Computed values

Crystal	Space group	Method	Remark	Result
KMnFeF6	Pmmm	r²SCAN+rVV10	-	volume of the unit cell (Z = 1) 129.3 Å³
MoSe3	P-62m	r²SCAN+rVV10	-	volume of the unit cell 102.0 Å³; number of formula units Z 1; volume per atom 25.49 Å³
Rh2Ru	Immm	GGA-PBEsol	-	volume of the unit cell (6 atoms) 80.53 Å³
LuRu3C	Pm-3m	SevenNet-0 (machine-learned potential)	-	volume of the unit cell 70.60 Å³; number of atoms in the cell 5; volume per atom 14.12 Å³
C12H12Na2O14Rb2	P-1	r²SCAN+rVV10	-	volume of the unit cell 447.7 Å³; number of atoms in the cell 42; volume per atom 10.66 Å³
CaIr2Ga2	P4/mbm	r²SCAN	-	volume of the unit cell (Z = 2) 161.8 Å³
TiIrRhCd	F-43m	GGA-PBEsol	-	volume of the unit cell (Z = 4) 241.8 Å³
La3Ta2N6	I4/mmm	r²SCAN	-	volume of the unit cell (22 atoms) 334.2 Å³
WMnMoAl	F-43m	GGA-PBEsol	-	volume of the unit cell 224.6 Å³; number of formula units Z 4
GaF3	R-3c	r²SCAN	-	volume of the unit cell (hexagonal axes) 278.4 Å³; number of atoms in the cell 24
CsKHgTe	F-43m	GGA-PBEsol	-	volume of the unit cell 621.0 Å³; number of atoms in the cell 16
marcasite-type FeSe2	Pnnm	PET-MAD-S 1.6 (machine-learned potential)	-	volume of the unit cell 99.24 Å³; number of formula units Z 2
AgCdSbS4	P1	r²SCAN	-	volume of the unit cell 548.6 Å³; number of formula units Z 3
LiAg24Ca7F48	Cmm2	r²SCAN	-	volume of the unit cell 2514 Å³; number of formula units Z 2
Sr4NiPtZn2N2	I4/mmm	PET-OMat-S (machine-learned potential)	-	volume of the unit cell (20 atoms) 442.8 Å³; volume per atom 22.14 Å³
ScNaTe2	P-3m1	r²SCAN	-	volume of the unit cell (4 atoms) 116.3 Å³
TiAl	Pmma	r²SCAN+D3(BJ)-ATM	-	volume of the unit cell (8 atoms) 128.3 Å³
CsCl-type NiAl	-	GGA-PBEsol	-	volume of the unit cell 23.45 Å³; number of formula units Z 1; volume per atom 11.73 Å³
Bi-IV	Cmce	PBE+D4	-	volume of the unit cell (16 atoms) 495.2 Å³; volume per atom 30.95 Å³
Ca2Fe2Sn2C	C2/m	PET-OMat-S (machine-learned potential)	-	volume of the unit cell (14 atoms) 278.1 Å³
ZnGa4As4S	R3m	r²SCAN	-	volume of the unit cell (hexagonal axes, Z = 3) 665.7 Å³
AlCu	Cm	GGA-PBEsol	-	volume of the unit cell 157.2 Å³; number of formula units Z 6
WN	R-3m	GGA-PBE	-	volume of the unit cell (hexagonal axes, Z = 6) 191.6 Å³
TiReSn2S8	C2/m	GGA-PBEsol	-	volume of the unit cell 517.3 Å³; number of formula units Z 2; volume per atom 21.55 Å³
BaMo6S8 Chevrel phase	-	GGA-PBEsol	-	volume of the unit cell (hexagonal axes, 45 atoms) 846.0 Å³; volume per atom 18.80 Å³
CaSnSe2	P4/mmm	GGA-PBEsol	-	volume of the unit cell 104.0 Å³; number of formula units Z 1
Mg2MoN3	C2/c	GGA-PBEsol	-	volume of the unit cell 280.6 Å³; number of atoms in the cell 24; volume per atom 11.69 Å³
Ra2AcNbO6	C2/m	r²SCAN	-	volume of the unit cell 347.2 Å³; number of atoms in the cell 20
CrMn2Ni	P4/mmm	r²SCAN	doubtful	volume of the unit cell (4 atoms) 52.32 Å³
Nb3MoSi4	Pm	MACE-MPA-0 (machine-learned potential)	-	volume of the unit cell 120.6 Å³; number of formula units Z 1
AgZn2GaTe4	I-42m	r²SCAN	-	volume of the unit cell (Z = 2) 473.6 Å³
ScAlB2N4	Pm	GGA-PBEsol	-	volume of the unit cell 67.98 Å³; number of formula units Z 1